Computed values

- inverse Heusler Fe2CoGe, temperature: 300 K: DFT (r2SCAN) size of cubic forces relative to harmonic forces in per cent for classical thermal motion 16, % of heat-carrying phonon scattering from 4ph processes 9, wave-like tunneling share of κL in percent 2